DFT results

1. CaAg2SiSe4 (I222): r²SCAN and r²SCAN+rVV10 (remark: signs depend on the cell's orientation) optical-phonon contribution to the Pockels tensor element r63 1.74 pm/V, optical-phonon contribution to the Pockels tensor element r41 1.65 pm/V, optical-phonon contribution to the Pockels tensor element r52 0.89 pm/V